DFT results

crystal  space group  case  theory  computed electronic band gap [eV]
Mg₂Ag₄Zn  #65  -  r²SCAN  0.00
TiGaAl  #187  at the lattice parameters of ScGaAl  SCAN  0.00
Li₃SbSe₄  #121  -  HSE  2.41
Ag2SeF6  C2/m  -  HSE  3.91
V₄NiPd  #65  -  GGA-PBEsol  0.00
GaAl₆NAs₆  #8  at the lattice parameters of GaAl₆NP₆  HSE  1.06
CdSnS₂  #26  at the lattice parameters of PbSnS₂  HISS+SOC  0.00
YZnSbO  P4/nmm  -  HSE  0.78
C₁₀H₂₄P₂O₄  #12  under uniaxial strain of -1% in the [001] direction  RS-DDH  6.83
Pd₃Sc₂S₆  #229  -  HSE06 with spin-orbit coupling  2.42
YSc2NpO8  Cmmm  -  HSE  2.64
TaIr₃  #194  at the lattice parameters of TaNi₃  vdW-DF3-opt2  0.00